Compound; Space group; System; Method; Remark; Result; lab value
PbSi4C4Sn; P3m1; -; GGA-PBEsol; -; softest optical mode frequency at q = 0 (negative if unstable) 22.54 1/cm; -
Ca3Pt4Ge4; Immm; -; r²SCAN; -; DOS(EF) 0.42 per eV per atom; -
Hf2InB; P63/mmc; -; r²SCAN; -; E_f -0.51 eV/atom; -
Y4BSe3; R-3m; -; r²SCAN; the magnetic order is undecided; "largest site-resolved magnetic moment 0.29 Bohr magnetons; magnetisation μ0M 0.00 T; magnitude of the spin polarization at the Fermi level 0.00 %; energy advantage of parallel spin alignment over the best alternative arrangement -2 meV per magnetic atom"; -
Ti3Si; Cmcm; -; r²SCAN; -; "Ti 3d orbital occupancy per atom 3.0; barycentre of the filled part of the Ti 3d band referenced to the Fermi energy -1.44 eV; Si 3p orbital occupancy per atom 3.3; barycentre of the filled part of the Si 3p band referenced to the Fermi energy -3.31 eV"; -
Rh2CuAl; Fm-3m; -; HISS; -; calculated energy band gap 0.00 eV; -
AgCoSe2; R-3m; -; r²SCAN; -; "mean Bader charge on silver atoms 0.23 e; mean Bader charge on cobalt atoms 0.62 e; mean Bader charge on selenium atoms -0.42 e"; -
trifluorosilane (SiHF3); P6_3; under 8 GPa pressure; rVV10; -; calculated direct band gap 8.384 eV; -
ZnNi7Fe16O32; P1; -; r2SCAN+U; -; net magnetic moment μ 0.43 μB per atom; -
Na(110) bonded to YOF(0001) (rhombohedral oxyfluoride structure); -; -; r2SCAN+rVV10; -; interfacial separation 2.38 Å; -
scheelite-type CaZnF4(112) on top of orthorhombic K2Se3(110); -; -; r2SCAN+rVV10 with HSE06 band edges; -; "band offset VBM(CaZnF4) − VBM(K2Se3) -4.77 eV; band offset CBM(CaZnF4) − CBM(K2Se3) 1.57 eV"; -
amorphous S7Sn8Te85; -; -; r2SCAN+rVV10; "a learned potential made the glass; its conductivities tend to be high"; "minimum thermal conductivity at 300 K (Cahill-Pohl model) 0.24 W/m·K; high-T Cahill-Watson-Pohl minimum thermal conductivity 0.24 W/m·K; longitudinal acoustic velocity 2.22 km s⁻¹; transverse elastic wave velocity 1.20 km s⁻¹"; -
RbNbSe3; Cmc2_1; -; r2SCAN+rVV10; -; "plasma energy 0.47 eV; root mean square (RMS) electron velocity on the Fermi surface 1.81 ×10⁵ m/s; ρλ 440 ×10⁻¹⁶ Ω m²; smallest principal plasma frequency 0.39 eV; highest plasma frequency ωp in any direction 0.60 eV; ρλ along the most favorable axis 288 ×10⁻¹⁶ Ω m²"; -
BaMgSi; P4/nmm; electrons; r2SCAN + SOC; The undoped crystal's own electrons and holes change the coefficient by 10 μV/K or more up to 10²⁰ per cm³ at 300 K, up to 10²⁰ at 600 K and up to 10²⁰ at 900 K, and the second set's often at heavier doping and lower temperature too. Those values, of which some even have their sign reversed, hang on the overlap, and on giving electrons and holes the same relaxation time. r2SCAN can close a real gap. HSE06 gives these bands no gap; "thermopower at 900 K for a doping level of 1e+18 cm⁻³ 22 uV/K; thermopower at 900 K for a doping level of 1e+19 cm⁻³ 21 uV/K; thermopower at 900 K for a doping level of 1e+20 cm⁻³ 13 uV/K; thermopower at 900 K for a doping level of 1e+21 cm⁻³ -52 uV/K"; -
Ti3Ni5; P4/mmm; -; r²SCAN; -; E_f -0.40 eV/atom; -
Sr2ZnP2; Cmc2_1; -; r2SCAN+rVV10; -; "principal component of the electric field gradient at the zinc site 3.77 ×10²¹ V/m²; Zn quadrupolar asymmetry parameter ηQ 0.91; magnitude of CQ(Zn) 11.1 MHz; Zn NQR frequency ν_NQR (highest line) 2.98 MHz"; -
Bi2InSe4Cl; C2/m; -; r2SCAN+rVV10; -; "E_above_hull 3 meV atom⁻¹; energy of cohesion 3.15 eV/atom; ρ_calc 7.02 g cm⁻³; ΔHf (incl. SOC) -0.595 eV/atom"; -
In3Zr9N10; P-3m1; -; r²SCAN; -; cell volume per atom 14.1 A^3/atom; -
perovskite DyVO3; -; -; r2SCAN+U; -; cell volume per atom 11.2 A^3/atom; -
Rb2LiUBr6; Fm-3m; -; r2SCAN+U; -; effective mass of electrons 2.90 m_0; -
SrNiSi; P4/nmm; +1% biaxial strain parallel to (001); r²SCAN; -; softest optical mode frequency at q = 0 (negative if unstable) 81.68 1/cm; -
A15 triniobium aluminide; -; uniaxially strained by -1% along [001]; HISS; -; calculated energy band gap 0.00 eV; unstrained Nb3Al (Pm-3n): band gap 0 eV (a metal, no gap)
La4Ag3Au2; P-3m1; -; r²SCAN; -; "optical dielectric constant (real part, 633 nm) -11; imaginary relative permittivity (2nk) at 633 nm 16"; -
MgMoF6; C2/m; sheet, 1 layer; r2SCAN+D3(BJ); -; cleavage energy 0.28 J/m2; -